Computed values

| Crystal | Symmetry | System | Functional | Remark | Defect formation energy [eV] |
|---|---|---|---|---|---|
| Nb2AlC MAX phase | P63/mmc | neutral Nb vacancy, Nb-rich | r²SCAN | - | 4.0 |
| tetragonal Ge2 La1 Rh1 Zn1 | I-4m2 | neutral germanium vacancy, supercell size: 25 atoms, reference: pure elements | SevenNet-l3i5 (machine-learned potential) | - | 0.4 |
| monoclinic yttrium oxytungstate | - | neutral oxygen vacancy, 4g (0.35, 0.02, 0.07), oxygen-rich growth | r²SCAN | - | 5.6 |
| rhombohedral Ga2 In2 S3 Se3 | R3 | neutral copper interstitial, supercell size: 40 atoms, reference: pure elements | LDA | doubtful: it includes the strain energy of another functional's geometry | 0.3 |
| Sc4TeSe3 | Pmmm | neutral O interstitial, 32-atom cell, from the pure elements | PBEsol | - | -4.0 |
| chalcopyrite ZnGeAs2 | I-42d | neutral Ge vacancy, Ge-rich | r²SCAN | ends as As on Ge's site beside a vacancy of As | 2.0 |
| tetragonal Ni9 Sb1 Si2 | P4/mmm | neutral antimony vacancy, supercell size: 48 atoms, reference: pure elements | r²SCAN+rVV10 | - | 2.1 |
| monoclinic Bi1 O4 Te1 | Cc | neutral oxygen vacancy (site 8 of 8), supercell size: 24 atoms, reference: pure elements | vdW-DF-cx | doubtful: it includes the strain energy of another functional's geometry | 1.9 |
| tetragonal Bi2 Cl1 Eu1 O4 | P4/mmm | neutral europium vacancy, supercell size: 32 atoms, reference: pure elements | MACE-MPA-0 (machine-learned potential) | - | 10.9 |
| tetragonal Ag1 Hf2 Pd3 | P4mm | neutral hafnium on the palladium site (next to 1 Ag, 5 Hf and 4 Pd), supercell size: 24 atoms, reference: pure elements | r²SCAN+SOC | doubtful: it includes the strain energy of another functional's geometry | 2.7 |
| kotulskite (palladium monotelluride) | - | neutral palladium vacancy, Pd-rich limit | r²SCAN | - | 0.4 |
| BaMg2Au2 | I4/mmm | neutral Au vacancy, 25-atom cell, from the pure elements | PET-MAD-S 1.6 (machine-learned potential) | - | 1.9 |
| Mg2Hg4Se3Te3 | P1 | neutral Mg vacancy (next to 3 Se and 1 Te), 36-atom cell, from the pure elements | HSE06 | doubtful: it includes the strain energy of another functional's geometry | 4.6 |
| AuSnSb | P3m1 | neutral Sn-on-Sb antisite, 27-atom cell, from the pure elements | r²SCAN+SOC | doubtful: it includes the strain energy of another functional's geometry | 0.0 |
| tetragonal Nb1 Pd14 Sc1 | P4/mmm | neutral palladium vacancy (site 5 of 5), supercell size: 32 atoms, reference: pure elements | MACE-MPA-0 (machine-learned potential) | - | 1.6 |
| rhombohedral Bi2 Ge1 S4 | R-3m | neutral germanium vacancy, Ge-rich limit | r²SCAN+rVV10 | - | 1.0 |
| Ba3Fe3Si2TaO14 | P321 | neutral Ba vacancy, 46-atom cell, from the pure elements | r²SCAN | not the ground state; doubtful | 9.4 |
| scheelite scandium vanadate | - | neutral oxygen vacancy, O-rich limit | r²SCAN+rVV10 | - | 4.1 |
| TmNiC2 | Amm2 | neutral Tm vacancy, Tm-rich | r²SCAN | - | 3.9 |
| tetragonal Cu3 La2 Mg1 Zn4 | P-4m2 | neutral lanthanum on the magnesium site, supercell size: 40 atoms, reference: pure elements | r²SCAN | - | 0.1 |
| monoclinic Cd1 Na2 O4 Pb1 | P2/m | neutral sodium vacancy (site 1 of 2), supercell size: 32 atoms, reference: pure elements | r²SCAN+rVV10 | doubtful: it includes the strain energy of another functional's geometry | 4.5 |
| trigonal Hf3 Se8 Ta1 | P-3m1 | neutral oxygen interstitial, supercell size: 36 atoms, reference: pure elements | rVV10 | - | -1.8 |
| bixbyite gadolinia | - | neutral gadolinium vacancy, 24d (0.28, 0, 0.25), Gd-rich chemical potentials | r²SCAN | - | 13.2 |
| tetragonal Mg1 Ru2 Sn2 | P4/mbm | neutral magnesium on the ruthenium site, supercell size: 30 atoms, reference: pure elements | r²SCAN | - | 1.0 |